DFT results

crystal	method	valence offset (film less substrate) [eV]	conduction offset (film less substrate) [eV]
CaSO4(001)/ZrSiO4(100) heterointerface	r2SCAN+rVV10 with HSE06 band edges	0.472	2.20